DFT results

| Formula | Space group | Functional | Compression modulus [GPa] |
|---|---|---|---|
| PtIrRhTi | #47 | r2SCAN | 281 |
| AlCo5Y12 | #71 | r2SCAN | 56 |
| Mg5BaSb4 | #164 | r²SCAN+rVV10 | 44 |
| copper chromium disulfide | #186 | r²SCAN+rVV10 | 105 |
| AgRbSiCl6 | #149 | PBEsol | 16 |
| K2PtC4N4I2 | #14 | r2SCAN | 13 |
| MnZnO2 | #156 | r2SCAN | 131 |
| MoDyO4Cl | #12 | r2SCAN | 81 |
| AuNiRh4 | #123 | r2SCAN | 237 |
| C26H18N4 | #2 | r²SCAN+rVV10 | 12 |
| Mn2CuCaBa2F14 | #15 | r²SCAN+U | 60 |
| Co2CaP2 | #139 | r2SCAN | 100 |